Computed values

Within r2SCAN meta-GGA, monoclinic intermetallic Ni2Pt (#6) is found to have an energy above hull of 25 meV/atom, a cohesive energy of 5.07 eV/atom, a states at Fermi level of 1.11 per eV per atom, an unenhanced Sommerfeld coefficient of 7.83 mJ/(mol K²), a density of 14.04 g/cm³ and a formation energy with spin-orbit coupling of -0.075 eV/atom.
Within r2SCAN meta-GGA, tetragonal intermetallic SrAgGaSn2 (#119) is found to have an energy above hull of 62 meV/atom, a cohesive energy of 3.14 eV/atom, a states at Fermi level of 0.24 per eV per atom, an unenhanced Sommerfeld coefficient of 2.80 mJ/(mol K²), a density of 6.38 g/cm³ and a formation energy with spin-orbit coupling of -0.340 eV/atom.
rhombohedral intermetallic La3Rh8Sn (#160) was studied in r2SCAN meta-GGA, where its energy above hull equals 71 meV/atom, its cohesive energy equals 5.46 eV/atom, its states at Fermi level equals 0.71 per eV per atom, its unenhanced Sommerfeld coefficient equals 20.2 mJ/(mol K²), its density equals 10.26 g/cm³ and its formation energy with spin-orbit coupling equals -0.577 eV/atom.
orthorhombic intermetallic HfPd2Cu (#59) was studied in r2SCAN meta-GGA, where its energy above hull equals 32 meV/atom, its cohesive energy equals 5.24 eV/atom, its states at Fermi level equals 0.39 per eV per atom, its unenhanced Sommerfeld coefficient equals 3.68 mJ/(mol K²), its density equals 12.35 g/cm³ and its formation energy with spin-orbit coupling equals -0.631 eV/atom.
Within r2SCAN+rVV10, monoclinic Na2Mn2TiTe6 (sodium manganese titanium telluride) (#12) is found to have an energy above hull of 44 meV/atom, a cohesive energy of 3.37 eV/atom, a states at Fermi level of 0.39 per eV per atom, an unenhanced Sommerfeld coefficient of 10.2 mJ/(mol K²), a density of 5.18 g/cm³ and a formation energy with spin-orbit coupling of -0.715 eV/atom.
Within r2SCAN+rVV10, Pb6As2PI3 (C2/m) is found to have an energy above hull of 0.0 meV/atom, a cohesive energy of 3.08 eV/atom, a states at Fermi level of 0.03 per eV per atom, an unenhanced Sommerfeld coefficient of 0.7 mJ/(mol K²), a density of 7.77 g/cm³ and a formation energy with spin-orbit coupling of -0.277 eV/atom.
Within r2SCAN meta-GGA, hexagonal Ba9In3N2 (barium indium nitride) (#194) is found to have an energy above hull of 0.0 meV/atom, a cohesive energy of 3.05 eV/atom, a states at Fermi level of 0.64 per eV per atom, an unenhanced Sommerfeld coefficient of 21.1 mJ/(mol K²) and a density of 4.91 g/cm³.
monoclinic C3Cr4Sc2Si3 (#15) was studied in r2SCAN meta-GGA, where its energy above hull equals 0.0 meV/atom, its cohesive energy equals 5.32 eV/atom, its states at Fermi level equals 0.25 per eV per atom, its unenhanced Sommerfeld coefficient equals 7.0 mJ/(mol K²) and its density equals 4.88 g/cm³.
tetragonal intermetallic Mg2IrPt9 (#123) was studied in r2SCAN meta-GGA, where its energy above hull equals 46 meV/atom, its cohesive energy equals 5.53 eV/atom, its states at Fermi level equals 0.83 per eV per atom, its unenhanced Sommerfeld coefficient equals 23.4 mJ/(mol K²), its density equals 18.27 g/cm³ and its formation energy with spin-orbit coupling equals -0.373 eV/atom.
orthorhombic CaPtSi (calcium platinum silicide) (#62) was studied in r2SCAN meta-GGA, where its energy above hull equals 61 meV/atom, its cohesive energy equals 5.15 eV/atom, its states at Fermi level equals 0.44 per eV per atom, its unenhanced Sommerfeld coefficient equals 3.12 mJ/(mol K²), its density equals 7.82 g/cm³ and its formation energy with spin-orbit coupling equals -0.998 eV/atom.
Within r2SCAN meta-GGA, monoclinic intermetallic TaMo9 (#11) is found to have an energy above hull of 3 meV/atom, a cohesive energy of 5.92 eV/atom, a states at Fermi level of 0.53 per eV per atom, an unenhanced Sommerfeld coefficient of 12.6 mJ/(mol K²), a density of 10.95 g/cm³ and a formation energy with spin-orbit coupling of -0.057 eV/atom.
tetragonal NbPd5As (niobium palladium arsenide) (#123) was studied in r2SCAN meta-GGA, where its energy above hull equals 55 meV/atom, its cohesive energy equals 4.63 eV/atom, its states at Fermi level equals 0.64 per eV per atom, its unenhanced Sommerfeld coefficient equals 10.64 mJ/(mol K²) and its density equals 10.38 g/cm³.
monoclinic Cs3Rb2BaI6 (cesium rubidium barium iodide) (#12) was studied in r2SCAN+rVV10, where its energy above hull equals 61 meV/atom, its cohesive energy equals 2.92 eV/atom, its states at Fermi level equals 0.39 per eV per atom, its unenhanced Sommerfeld coefficient equals 11.0 mJ/(mol K²), its density equals 4.00 g/cm³ and its formation energy with spin-orbit coupling equals -1.662 eV/atom.
orthorhombic CaYMn2O6 (calcium yttrium manganese oxide) (#26) was studied in r2SCAN+U, where its energy above hull equals 0.0 meV/atom, its states at Fermi level equals 0.15 per eV per atom, its unenhanced Sommerfeld coefficient equals 3.5 mJ/(mol K²) and its density equals 5.14 g/cm³.
Within r2SCAN meta-GGA, orthorhombic intermetallic Y3Pt (#63) is found to have an energy above hull of 37 meV/atom, a cohesive energy of 5.23 eV/atom, a states at Fermi level of 1.02 per eV per atom, an unenhanced Sommerfeld coefficient of 9.68 mJ/(mol K²), a density of 6.84 g/cm³ and a formation energy with spin-orbit coupling of -0.713 eV/atom.
Within r2SCAN+rVV10, Ca4P (Pm-3m) is found to have an energy above hull of 123 meV/atom, a cohesive energy of 3.04 eV/atom, a states at Fermi level of 0.65 per eV per atom, an unenhanced Sommerfeld coefficient of 7.65 mJ/(mol K²) and a density of 1.75 g/cm³.